[DFT (r2SCAN)] Al2Ga9Y3 (space group No. 71), (001)-oriented surface, outermost layer Y, subsurface 2 Ga: displacement of surface yttrium atoms away from the middle of the slab = -0.22 Å
[DFT (r2SCAN)] W4TiSi10 (space group No. 139): interband part of Im ε(ω) at a photon energy of 3 eV = 20, interband part of Im ε(ω) at a photon energy of 5 eV = 23
[hybrid DFT (HSE06)] m-zirconium(IV) oxide, defect pair of germanium replacing zirconium and magnesium replacing zirconium (GeZr–MgZr) (remark: the host may rearrange around Ge_Zr–Mg_Zr(0); the host may rearrange around Mg_Zr(+2)): binding energy of the complex (isolated defects minus complex) for Fermi level at the host's own trapped hole's level = -0.24 eV
[DFT (r2SCAN)] SnGa5In (space group No. 123): abs. cross section per particle volume (small sphere in water, 400–700 nm) = 3.8 μm²/μm³, abs. cross section per particle volume (small sphere in water, 700–1350 nm) = 1.1 μm²/μm³
[DFT (r2SCAN)] Ag3PtSc4 (space group No. 123): calculated SOC-corrected band gap = 0.00 eV
[r2SCAN+rVV10 shifted to the HSE06 gap] C3H14FInN2O6P2 (space group No. 2): refractive index n at 41° from [010] (λ = 589 nm) = 1.59, refractive index n at 50° from [010] (λ = 589 nm) = 1.60, principal refractive index at 589 nm (axis inclined 40° to c) = 1.61
[DFT (r2SCAN)] VBaF7 (space group No. 205): calculated band-gap energy = 2.97 eV
[r2SCAN + SOC] Ba3Se2S (space group Immm), holes: maximum S²σ/τ at room temperature for abs(S) ≥ 100 μV/K = 20 ×10¹⁰ W/(m K² s)
[r2SCAN+rVV10] C16H15BrN2O (space group No. 2): E_above_hull = 202 meV atom⁻¹, cohesive energy (E_coh) = 5.01 eV/atom, mass per unit volume = 1.59 g/cm3
[DFT (PBEsol)] Ga2Cd2PdNi3 (space group No. 123): mass per unit volume = 9.82 g/cm3, E_hull (compound itself excluded from the hull) = 55 meV atom⁻¹, density of states at the Fermi level = 0.40 per eV per atom
[r2SCAN+rVV10] SnY2K2S6 (space group No. 12): E_above_hull = 37 meV atom⁻¹, cohesive energy (E_coh) = 4.66 eV/atom, mass per unit volume = 3.19 g/cm3, heat of formation with spin-orbit effects included = -1.707 eV/atom
[hybrid DFT (HSE06)] cuprite (red copper oxide), defect pair of magnesium replacing copper and zinc replacing copper (MgCu–ZnCu) (remark: the host may rearrange around Mg_Cu–Zn_Cu(0)): binding energy of the complex (isolated defects minus complex) for Mg(Cu)× + Zn(Cu)× ⇌ (Mg(Cu)–Zn(Cu))× = 1.31 eV
[DFT (r2SCAN)] Ca4SbAsO (space group I4mm): bulk modulus = 54 GPa
[DFT (r2SCAN)] Pt6SrB2 (space group No. 191): real part of the dielectric function at 633 nm = -0.50, imaginary part of the relative permittivity at 633 nm = 15
[DFT (PBEsol)] Cu5Cr (space group No. 65): mass per unit volume = 8.639 g/cm3, average nearest-neighbor distance = 2.529 Å, cell length a = 3.662 Å, unit cell dimension b = 10.76 Å, cell length c = 3.609 Å, mean distance d_avg of the 12 nearest atoms from the Cu site = 2.557 Å
[hybrid DFT (HSE06)] Ti4N3 (space group No. 65), -0.75% [010] uniaxial strain: cell volume per atom = 10.5 Å³/atom